Computed values

- hexagonal CuF3 (P6_322), neutral vacancy on the F sublattice, 24 atoms per supercell: DFT-PBEsol maximum local spin moment 0.834 μB